{"formula": "HgVTeO6", "sg": "C2/c, No. 15", "xc": "r2SCAN", "unit cell volume (36 atoms) [Å³]": 478.4}
{"formula": "ThIr2Si2", "sg": "P4/nmm, No. 129", "xc": "r2SCAN", "unit cell volume (10 atoms) [Å³]": 173.4}
{"formula": "half-Heusler TiPtGe", "xc": "r2SCAN", "conventional cell volume (12 atoms) [Å³]": 210.6}
{"formula": "MgBeGe2P3Sb", "sg": "P1, No. 1", "xc": "SevenNet-l3i5 (machine-learned potential)", "unit cell volume (8 atoms) [Å³]": 175.2}